According to DFT-r2SCAN, Y2O2(O2) in P31m has a shear modulus of 63 GPa and a Young's modulus of 167 GPa.

At the DFT-r2SCAN level, Ti₂MnGa₂ in P4/mbm shows a mean field temperature of 889 K, a Curie Weiss temperature of 889 K and a magnon bandwidth of 285 meV.

According to r²SCAN with HSE06 band edges, In on the Si site in orthorhombic Ru₂Si₃ (8d site (0.13, 0.4, 0.4), growth conditions most favorable to the defect) has a formation energy with Fermi level at valence band top (charge 0) of 1.61 eV and a formation energy with Fermi level at valence band top (charge -1) of 1.61 eV.

At the r²SCAN+rVV10 level, BiInSn₂Se₅ in Cmc2₁ shows a hole density of states mass of 2.8 m_e, an effective density of valence states at 300 K of 1.2e+20 per cm³ and a distance to the next valence band of 0.00 eV.

At the DFT-r2SCAN level, LaY₂Au₂Zn₂Si₄ in Immm shows an interband ε2 (0.5 eV) of 38, an interband ε2 (0.75 eV) of 31, an interband ε2 (1 eV) of 24, an interband ε2 (1.25 eV) of 19, an interband ε2 (1.5 eV) of 17 and an interband ε2 (2 eV) of 18.

At the DFT-r2SCAN level, Y₅HfP₆ in C2/m shows a mean Bader basin volume (Y) of 14.8 Å³, a mean Bader basin volume (Hf) of 14.0 Å³ and a mean Bader basin volume (P) of 29.0 Å³.

According to DFT-HSE06, Sr₂SnTe₃ in Immm has a calculated smallest direct gap of 1.621 eV.

According to r²SCAN with HSE06 band edges, Zr on the La site in Ca₂LaNbO₆ in R3 (remark: further charges may be stable) has a transition level above valence band (+1/0) of 4.32 eV.

According to DFT-r2SCAN, SrTa₃O₄ in C2/m has a formation energy of -2.52 eV per atom.

According to r²SCAN+rVV10 with HSE06 band edges, a film of B3 AlSb(110) on tetragonal Cu₂ZnGeSe₄(101) has a valence offset (film less substrate) of 0.44 eV and a conduction offset (film less substrate) of 1.20 eV.

According to r²SCAN+U, Ca₂Cu₃O₅ in Cmmm (remark: without scattering by spins) has a lattice thermal conductivity along a at 300 K by the Boltzmann equation in r2SCAN+U of 7.86 W/(m K), a lattice thermal conductivity along b at 300 K by the Boltzmann equation in r2SCAN+U of 5.84 W/(m K), a lattice thermal conductivity along c at 300 K by the Boltzmann equation in r2SCAN+U of 5.26 W/(m K), a lattice thermal conductivity in its best direction at 300 K by the Boltzmann equation in r2SCAN+U of 7.86 W/(m K) and a mean lattice thermal conductivity with one isotope of each element at 300 K by the Boltzmann equation in r2SCAN+U of 6.36 W/(m K).

According to DFT-r2SCAN, ZnIn₅Ga₄ in C2/m has a permittivity at 633 nm (ε1) of -48 and a permittivity at 633 nm (ε2) of 19.

At the DFT-PBEsol level, Ba₃Sb₂O₈ in R-3m (-1.2% biaxial strain parallel to (0001)) shows a volume of 16.9 Å³ per atom.

According to r²SCAN+rVV10, Ca₂InSbAs in P2₁/m (remark: metallic, and in good metals electrons carry most of the heat) has a bulk over shear modulus of 1.75, a longitudinal sound speed of 4.28 km/s, a transverse sound speed of 2.44 km/s, a mean sound speed of 2.71 km/s, a Debye temperature of 268 K and a minimum lattice thermal conductivity of 0.56 W/(m K).

At the DFT-r2SCAN level, Ag₂PO₃F in C2/c shows a mean Bader charge (Ag) of 0.73 e, a mean Bader charge (P) of 3.86 e, a mean Bader charge (O) of -1.48 e and a mean Bader charge (F) of -0.85 e.

According to HSE06 with spin–orbit coupling, Sr₂ZnZrS₅ in Cmc2₁ has a undoped carriers of each sign (900 K) of 2.6e+15 per cm³.